Compound	Symmetry	System	Method	Remark	Result
Mg3Ga2O6	R3m	-2.4% biaxial strain in the (0001) plane	r2SCAN	-	total (electronic + ionic) dielectric constant 10
Ba2ScHfSe6	Fm-3m	-	r2SCAN+rVV10	-	Ba-site Vzz 0.00 ×10²¹ V/m²; Sc-site Vzz 0.00 ×10²¹ V/m²; Hf-site Vzz 0.00 ×10²¹ V/m²; Se-site Vzz -5.57 ×10²¹ V/m²; EFG asymmetry (Se) 0.00
MgTiZn	P4/nmm	-	PBEsol	-	density of states N(E) averaged over approximately EF ± 0.2 eV 0.686 states/eV per atom; G_VRH 42.86 GPa; VRH-averaged elastic modulus E 106.7 GPa; second-order elastic constant C11 99.17 GPa; second-order elastic constant C12 56.33 GPa; second-order elastic constant C13 52.39 GPa
HfGeTe	P4/nmm	-	r2SCAN + spin-orbit coupling	The undoped crystal's own electrons and holes change the coefficient by 10 μV/K or more up to 10²¹ per cm³ at 300 K, up to 10²¹ at 600 K and up to 10²¹ at 900 K, and the second set's often at heavier doping and lower temperature too. Those values, of which some even have their sign reversed, hang on the overlap, and on giving electrons and holes the same relaxation time. r2SCAN can close a real gap. HSE06 gives these bands no gap	undoped electrical conductivity over relaxation time along the a axis at 300 K 340 ×10¹⁸ per Ω m s; undoped electrical conductivity over relaxation time along the a axis at 600 K 340 ×10¹⁸ per Ω m s; undoped electrical conductivity over relaxation time along the a axis at 900 K 340 ×10¹⁸ per Ω m s; relaxation-time-normalized electrical conductivity of the undoped crystal parallel to the c axis at 300 K 32 ×10¹⁸ per Ω m s; relaxation-time-normalized electrical conductivity of the undoped crystal parallel to the c axis at 600 K 31 ×10¹⁸ per Ω m s; relaxation-time-normalized electrical conductivity of the undoped crystal parallel to the c axis at 900 K 32 ×10¹⁸ per Ω m s
Y2Ge2Te7	C2/m	-	PET-OMAD-S (machine-learned potential)	-	lowest optical phonon frequency at Γ (imaginary shown as negative) -69.53 1/cm
CrVO4-type TiPO4	Cmcm	-	r2SCAN+U	-	density of states effective mass for electrons 3.9 m0; CB effective density of states at 300 K 1.9e+20 cm^-3; gap to the next-higher conduction band in the same spin channel 0.06 eV; hole effective mass mh* 9.5 m0; DOS effective mass m*_DOS (holes) 20 m0; effective density of states for holes at T = 300 K 2.3e+21 cm^-3
Ce2FeO5	Pnma	-	r2SCAN+U	-	formation energy per atom -3.1 eV per atom
CuGaSiSe4	I-4	at 300 K	r2SCAN	-	cubic anharmonicity of the forces at classical thermal amplitudes as a percentage of the harmonic term 18; four-phonon scattering as a percentage of all scattering of heat-carrying phonons 10; wave-like tunneling share of κL in percent 1
CuCdVO4	Cmcm	-	strained cells' levels (r2SCAN, without spin-orbit coupling)	-	deformation potential Ξ of the conduction band 1.6 eV
Fe2AlSi	P4/mmm	-1.2% biaxial strain in the (100) plane	LDA	-	lowest optical phonon frequency at Γ (imaginary shown as negative) 226.4 1/cm
Rh2ZnGa	Pmma	-	r2SCAN	-	imaginary part of the dielectric constant due to interband transitions at 0.5 eV 25; imaginary part of the dielectric constant due to interband transitions at 0.75 eV 18; imaginary part of the dielectric constant due to interband transitions at 1 eV 15; imaginary part of the dielectric constant due to interband transitions at 1.25 eV 15; imaginary part of the dielectric constant due to interband transitions at 1.5 eV 16; imaginary part of the dielectric constant due to interband transitions at 2 eV 16
wurtz-kesterite Li2ZnSnSe4	-	-	r2SCAN	-	effective hole mass parallel to b 0.62 m0; m* of holes at 15° from the normal to (001) 1.8 m0; hole effective mass at 15° from the a axis 1.8 m0
potassium nitrite	Cm	-	r2SCAN	signs depend on the cell's orientation	electro-optic coefficient r53 0.50 pm/V; electro-optic coefficient r31 0.42 pm/V; electro-optic coefficient r33 -0.42 pm/V; electro-optic coefficient r51 0.29 pm/V
CuAu3 (110) (Pm-3m)/La2Zr2O7 (110) (Fd-3m)	-	-	r2SCAN+rVV10	-	shortest interfacial contact distance 1.93 Å; interface dipole 1.44 eV
K4Na2SbAs	P-6m2	-	r2SCAN+rVV10	-	high-frequency edge of the phonon DOS 185 1/cm; highest longitudinal-optic mode frequency at the Brillouin zone centre 185 1/cm; average phonon wavenumber 106 1/cm; first-moment Debye temperature 204 K; max. phononic bandgap width 7 1/cm; E_ZPE 19.8 meV per atom
CaU2O7	R-3m	-	r2SCAN shifted to the HSE06 gap	-	n(E ⊥ c) at 589 nm 2.67; refractive index n in the crystallographic c direction at λ = 589 nm 2.54